Computed values

crystal; functional; remark; valence offset (film less substrate) [eV]; conduction offset (film less substrate) [eV]
Y2O3 (110)/Sr3BiN (110) junction; r2SCAN+rVV10 with HSE06 band edges; -; -4.32; 0.63
cubic ZrO2 (110)/Y2O3 (110) junction; r2SCAN+rVV10 with HSE06 band edges; -; 0.610; -0.0733
Cmc21 Y3GaO6(110) on Pm-3m Sr3BiN(110); r2SCAN+rVV10 with HSE06 band edges; -; -4.86; -0.147
KHoS2 (10-14)/Si2N2O (110) junction; r2SCAN+rVV10 with HSE06 band edges; 4f levels left out; 1.00; -2.47
Fm-3m NaI(100) on P42/mnm SnO2(100); r2SCAN+rVV10 with HSE06 band edges; -; 2.83; 4.45
cubic ZnS (110)/Si3Ge (112) [diamond structure (110)] junction; r2SCAN+rVV10 with dielectric-dependent hybrid r2SCAN band edges; not checked against measurements; -2.19; 0.97
R-3m KPrS2(10-14) on P42/mnm SnO2(101); r2SCAN+rVV10 with HSE06 band edges; 4f levels left out; 1.62; 1.84
Xe (111)/ThSiO4 (100) junction; r2SCAN+rVV10 with HSE06 band edges; -; 0.0751; 0.241
Cu3NbS4 (110)/rhombohedral BaTiO3 (11-20) junction; r2SCAN+rVV10 with HSE06 band edges; -; 2.22; 1.13
I41/amd ZrSiO4(100) on R-3m KLuS2(0001); r2SCAN+rVV10 with HSE06 band edges; -; -5.54; -2.33
InGaAs2 (100) [zincblende (110)]/InP (110) junction; r2SCAN+rVV10 with dielectric-dependent hybrid r2SCAN band edges; not checked against measurements; 0.52; -0.43
TaVO5 (010)/hexagonal MoTe2 (0001) junction; r2SCAN+rVV10 with HSE06 band edges; -; -3.10; -0.809